Computed values

1. intermetallic Mg4Au2In in R-3m: r2SCAN meta-GGA cell volume V (hexagonal axes, 21 atoms) 424.6 Å³
2. LaCuAuGe2 (lanthanum copper gold germanide) in I-4m2: PET-OMat-S (machine-learned potential) cell volume V (10 atoms) 198.5 Å³, volume per atom 19.85 Å³
3. Y3AgCuAuTe6 in P1: HSE06 hybrid DFT cell volume V (Z = 1) 373.2 Å³, volume per atom 31.10 Å³
4. KMo3S3 (potassium molybdenum sulfide) in P63/m: r2SCAN+rVV10 cell volume V 289.7 Å³, number of atoms in the cell 14
5. Mo2GaC (molybdenum gallium carbide) in P-6m2: PET-OMAD-S (machine-learned potential) cell volume V 51.06 Å³, number of atoms in the cell 4
6. fluorite-type strontium dibromide: r2SCAN meta-GGA cell volume V (12 atoms) 406.4 Å³, volume per atom 33.87 Å³
7. KMo2SbO8 in P-1: r2SCAN meta-GGA cell volume V 372.2 Å³, number of formula units Z 2
8. Zr8ZnCdGa2 in P422: DFT-LDA cell volume V 234.9 Å³, number of formula units Z 1
9. LiCuZrS3 in Cmc21: r2SCAN+rVV10 cell volume V (24 atoms) 442.1 Å³
10. L12 zirconium trialuminide in Pm-3m: EAM (force field) cell volume V 73.65 Å³, number of atoms in the cell 4, volume per atom 18.41 Å³
11. YLu3Cu4C4 (yttrium lutetium copper carbide) in Fmm2: r2SCAN meta-GGA cell volume V 721.8 Å³, number of formula units Z 4
12. intermetallic ZrNi2Be3 in P6/mmm: r2SCAN meta-GGA cell volume V (6 atoms) 67.14 Å³, volume per atom 11.19 Å³